Simulation summary

InB3P4 (space group P-4m2) by PET-OMat-S (machine-learned potential) → shear modulus (Hill average) 67.03 GPa, Young's modulus (Hill average) 168.7 GPa, elastic constant C11 205.7 GPa, elastic constant C12 47.43 GPa, elastic constant C13 84.68 GPa, elastic constant C33 206.7 GPa
Au2CuSn3 (space group P-31m) by PET-OMat-S (machine-learned potential) → shear modulus (Hill average) 21.66 GPa, Young's modulus (Hill average) 59.16 GPa, elastic constant C11 90.68 GPa, elastic constant C12 61.02 GPa, elastic constant C13 56.42 GPa, elastic constant C33 141.4 GPa
ordered Hf0.25Ti0.75C (space group P4/mmm) by PET-MAD-S 1.6 (machine-learned potential) → shear modulus (Hill average) 174.4 GPa, Young's modulus (Hill average) 417.3 GPa, elastic constant C11 461.6 GPa, elastic constant C12 129.0 GPa, elastic constant C13 98.07 GPa, elastic constant C33 489.6 GPa
rock-salt SrS (space group Fm-3m) by GGA-PBEsol → shear modulus (Hill average) 34.63 GPa, Young's modulus (Hill average) 85.39 GPa, elastic constant C11 123.1 GPa, elastic constant C12 18.38 GPa, elastic constant C44 26.11 GPa, highest zone-centre vibration of the computed cell 217.7 cm⁻¹
TaRuCo2 (space group P4/mmm) by SevenNet-l3i5 (machine-learned potential) → shear modulus (Hill average) 45.90 GPa, Young's modulus (Hill average) 128.8 GPa, elastic constant C11 316.4 GPa, elastic constant C12 251.8 GPa, elastic constant C13 166.8 GPa, elastic constant C33 245.8 GPa
ordered Cs0.75Rb0.25Cl (space group Pm-3m) by GGA-PBEsol → shear modulus (Hill average) 7.04 GPa, Young's modulus (Hill average) 18.29 GPa, highest zone-centre vibration of the computed cell 116.8 cm⁻¹, energy of mixing from RbCl and CsCl in the Fm-3m structure 7.626 meV/atom, Poisson's ratio (Hill average) 0.299, longitudinal speed of sound in a polycrystal 2.744 km/s
Ta (space group Im-3m) by PET-OMAD-S (machine-learned potential) → shear modulus (Hill average) 25.75 GPa, Young's modulus (Hill average) 73.69 GPa, elastic constant C11 205.3 GPa, elastic constant C12 163.4 GPa, elastic constant C44 29.54 GPa, highest zone-centre vibration of the computed cell 167.1 cm⁻¹ [experiment: shear modulus = 70 GPa, Young's modulus = 185.7 GPa (bcc, polycrystal, 298 K), C11 = 267 GPa (single crystal, 300 K), C12 = 161.1 GPa (bcc, single crystal, 300 K, adiabatic), C44 = 82 GPa (single crystal, 300 K)]
ScInGaN3 (space group P3m1) by PET-OMAD-S (machine-learned potential) → shear modulus (Hill average) 93.31 GPa, Young's modulus (Hill average) 241.3 GPa, elastic constant C11 342.4 GPa, elastic constant C12 149.9 GPa, elastic constant C13 97.65 GPa, elastic constant C33 372.4 GPa
α-LiIO3 by GGA-PBEsol → shear modulus (Hill average) 27.13 GPa, Young's modulus (Hill average) 66.16 GPa, elastic constant C11 95.36 GPa, elastic constant C12 36.31 GPa, elastic constant C13 12.32 GPa [experiment: shear modulus = 22.4 GPa, Young's modulus = 55 GPa, C11 = 82.5 GPa (α, single crystal), C12 = 31.9 GPa (α, single crystal), C13 = 20.8 GPa (α, single crystal)]
ordered Hf0.4Zr0.2Ti0.4N (space group I4/mmm) by PET-MAD-S 1.6 (machine-learned potential) → shear modulus (Hill average) 136.2 GPa, Young's modulus (Hill average) 340.7 GPa, elastic constant C11 408.9 GPa, elastic constant C12 194.8 GPa, elastic constant C13 95.81 GPa, elastic constant C33 465.9 GPa
Ru2Ir (space group P-3m1) by PET-OMAD-S (machine-learned potential) → shear modulus (Hill average) 233.2 GPa, Young's modulus (Hill average) 567.8 GPa, elastic constant C11 670.5 GPa, elastic constant C12 183.1 GPa, elastic constant C13 155.5 GPa, elastic constant C33 683.3 GPa
SrRh2P2 (space group I4/mmm) by PET-OMAD-S (machine-learned potential) → shear modulus (Hill average) 36.65 GPa, Young's modulus (Hill average) 95.69 GPa, elastic constant C11 181.5 GPa, elastic constant C12 83.18 GPa, elastic constant C13 49.51 GPa, elastic constant C33 83.94 GPa
TiCuAl4 (space group Cmme) by PET-MAD-S 1.6 (machine-learned potential) → shear modulus (Hill average) 23.45 GPa, Young's modulus (Hill average) 65.00 GPa, Poisson's ratio (Hill average) 0.386, longitudinal speed of sound in a polycrystal 5.760 km/s, transverse speed of sound in a polycrystal 2.484 km/s, elastic Debye temperature 331.8 K
rock-salt RbH by PET-OMAD-S (machine-learned potential) → shear modulus (Hill average) 9.05 GPa, Young's modulus (Hill average) 22.69 GPa, elastic constant C11 30.85 GPa, elastic constant C12 7.51 GPa, elastic constant C44 7.63 GPa, Poisson's ratio (Hill average) 0.253
YTlSe2 (space group R-3m) by GGA-PBEsol → shear modulus (Hill average) 26.10 GPa, Young's modulus (Hill average) 65.58 GPa, elastic constant C11 78.88 GPa, elastic constant C12 22.53 GPa, elastic constant C13 30.89 GPa
KYS2 (space group R-3m) by GGA-PBEsol → shear modulus (Hill average) 30.06 GPa, Young's modulus (Hill average) 74.35 GPa, elastic constant C11 96.54 GPa, elastic constant C12 25.90 GPa, elastic constant C13 25.87 GPa